Computed values

We ran r2SCAN+rVV10 on Lu2WMoN6 (space group Pc) and found that its cell volume is 232.0 Å³ and its number of atoms in the cell is 20.
When NaO (space group P-62m, #189) is calculated with r²SCAN, the cell volume (12 atoms) is 144.6 Å³ and the volume per atom is 12.05 Å³.
When Cu2Si2As3P (space group P2_1/m, #11) is calculated with r²SCAN, the cell volume is 323.2 Å³ and the number of formula units Z is 2.
When V2Cu3 (space group I4/mmm, #139) is calculated with GGA-PBEsol, the cell volume is 119.4 Å³ and the number of formula units Z is 2.
We ran PET-MAD-S 1.6+D3(BJ) (machine-learned potential) on Au2GaAlS4 (space group I-4, #82) and found that its cell volume (16 atoms) is 330.3 Å³.
We ran GGA-PBEsol on rock-salt BaO and found that its cell volume (Z = 4) is 165.4 Å³.
When TaWMo2N4 (space group Pmm2, #25) is calculated with r²SCAN, the cell volume is 164.5 Å³ and the number of atoms in the cell is 16.
When Ag6Cu (space group R-3m, #166) is calculated with GGA-PBEsol, the cell volume (hexagonal axes, Z = 3) is 335.4 Å³.
We ran r2SCAN+rVV10 on Ti2Ga4Te (space group P4/nmm, #129) and found that its cell volume is 238.4 Å³ and its number of atoms in the cell is 14.
We ran LDA on wurtzite GaP (space group P6_3mc, #186) and found that its cell volume (4 atoms) is 78.81 Å³.
We ran r2SCAN+rVV10 on NiAl (space group R-3m, #166) and found that its cell volume (hexagonal axes) is 72.71 Å³ and its number of formula units Z is 3.
When Rb3CrN3 (space group P-1, #2) is calculated with r²SCAN, the cell volume is 309.5 Å³ and the number of formula units Z is 2.
We ran GGA-PBEsol on Sc3TeSe (space group P2_1/m, #11) and found that its cell volume (Z = 2) is 216.2 Å³.
We ran r²SCAN on FeVO4 (space group C2/m) (remark: not the ground state) and found that its cell volume is 279.1 Å³ and its number of formula units Z is 4.
We ran HSE on Ca3ZnO4 (space group Pm) and found that its cell volume is 122.8 Å³, its number of formula units Z is 1 and its volume per atom is 15.34 Å³.
We ran LDA on LaInO3 (space group P2_1/m, #11) and found that its cell volume is 155.5 Å³, its number of atoms in the cell is 10 and its volume per atom is 15.55 Å³.
We ran PET-OMAD-S (machine-learned potential) on Zr4InGa (space group I422, #97) and found that its cell volume is 252.8 Å³ and its number of formula units Z is 2.
We ran GGA-PBE on Ni2B (space group I4/mcm, #140) and found that its cell volume (Z = 4) is 105.5 Å³.
We ran r2SCANh on ordered Mg0.9375Zn0.0625S (space group Im-3m, #229) and found that its cell volume is 1117 Å³ and its number of atoms in the cell is 64.
We ran PET-OMAD-S (machine-learned potential) on ordered Ga0.8In0.2Sb (space group Imm2, #44) and found that its cell volume (20 atoms) is 593.3 Å³ and its volume per atom is 29.66 Å³.
When UCoP2 (space group P4/nmm, #129) is calculated with SevenNet-0 (machine-learned potential), the cell volume is 126.1 Å³ and the number of formula units Z is 2.
When In6Te5 (space group R-3m, #166) is calculated with r2SCAN+rVV10, the cell volume (hexagonal axes, Z = 3) is 1050 Å³.
We ran GGA-PBE on CuZr (space group Cm) and found that its cell volume (Z = 8) is 281.9 Å³.
We ran r2SCAN+SOC on Ag4Cd2InGa (space group Cmmm, #65) and found that its cell volume is 298.3 Å³ and its number of formula units Z is 2.